Calculated properties

Formula & Method & Remark & Result \\
\hline
Sn(110) [I41/amd]/CaTa4O11(10-12) [P6322] interface & r²SCAN+rVV10 & this method failed a lab check: work of separation & work per unit area to separate the interface into two free surfaces 0.62 J m⁻² \\
NiAl(110) deposited on quartz-structured GeO2(0001) & r²SCAN+rVV10 & this method failed its lab check & reversible work per unit area to separate the interface into two free surfaces 0.30 J m⁻²; work of adhesion (capped at twice the metal surface energy) 0.30 J m⁻²; Young contact angle θ_Y 148 degrees \\
Nb4AlC3(0001) [P63/mmc]/GeTe(111) [Fm-3m] interface & r²SCAN+rVV10 & this method failed a lab check: work of separation & work per unit area to separate the interface into two free surfaces 2.53 J m⁻² \\
Ag(110) [Fm-3m]/CaAgP(10-10) [P-62m] interface & r²SCAN+rVV10 & this method failed a lab check: work of separation & work per unit area to separate the interface into two free surfaces 1.80 J m⁻² \\
VNi3(001) [I4/mmm]/BaWO4(112) [I41/a] interface, fit 2 & r²SCAN+rVV10 & this method failed a lab check: work of separation & work per unit area to separate the interface into two free surfaces 2.11 J m⁻² \\
Fd-3m PrPt2(100) on P4/nmm Ba2OTe(001) & r²SCAN+rVV10 & this method failed a lab check: work of separation & work per unit area to separate the interface into two free surfaces 0.87 J m⁻² \\
ZrSiS(001) [P4/nmm]/AlN(10-10) [P63mc] interface & r²SCAN+rVV10 & this method failed a lab check: work of separation & work per unit area to separate the interface into two free surfaces 0.609 J m⁻² \\
F-43m BeSe(110) on P21/c As2Se3(010) & r²SCAN+rVV10 & - & work per unit area to separate the interface into two free surfaces 0.226 J m⁻²; shortest nearest-neighbour distance across the interface 3.38 Å; interface dipole barrier 0.0122 eV \\